Task: estimate the PBEsol result for ordered Sn0.25Ge0.125Si0.625 (Pmm2).
Answer: unit-cell volume (8 atoms) 188.6 Å³

Q: What does r2SCAN+rVV10 give for Rb2CoO3 (Cmcm)?
A: The unit-cell volume is 387.8 Å³ and the number of atoms in the cell is 24.

Q: What does MACE-MPA-0 (machine-learned potential) give for CsRbY2Cd2N4 (P222)?
A: The unit-cell volume is 256.5 Å³, the number of atoms in the cell is 10 and the volume per atom is 25.65 Å³.

Q: What does r²SCAN give for ScCr2N2 (R-3m)?
A: The unit-cell volume (hexagonal axes) is 166.8 Å³ and the number of formula units Z is 3.

Q: What does r²SCAN give for marcasite-type FeP2?
A: The unit-cell volume (Z = 2) is 75.42 Å³.

Q: What does PET-OMAD-S (machine-learned potential) give for Hf2SiGe (P4/mmm)?
A: The unit-cell volume is 75.70 Å³ and the number of formula units Z is 1.

Task: estimate the HSE06 result for Mg3N2 (P63/mmc).
Answer: unit-cell volume (Z = 2) 124.6 Å³ and volume per atom 12.46 Å³

Task: estimate the PBEsol result for La3Mg4Y (P4/mmm).
Answer: unit-cell volume (8 atoms) 231.8 Å³ and volume per atom 28.97 Å³

Task: estimate the r²SCAN result for L12 YIn3.
Answer: unit-cell volume (4 atoms) 98.20 Å³

Q: What does r2SCAN+D3(BJ)-ATM give for Ca2Pd2In3 (C2/m)?
A: The unit-cell volume is 316.2 Å³, the number of atoms in the cell is 14 and the volume per atom is 22.59 Å³.

Task: estimate the r²SCAN result for LaPtAuSi2 (P4/nmm).
Answer: unit-cell volume 189.2 Å³ and number of formula units Z 2

Task: estimate the r²SCAN result for SrSnF6 (R-3).
Answer: unit-cell volume (hexagonal axes, Z = 3) 477.1 Å³